First-principles data

## HfTl2Br2I4 (C2/m, monoclinic)
PET-MAD-S 1.6 (machine-learned potential) results
conventional cell volume (Z = 2): 683.2 Å³

## ZrSe3 (P21/m, monoclinic)
r2SCAN+rVV10 results
unit cell volume: 192.6 Å³
number of atoms in the cell: 8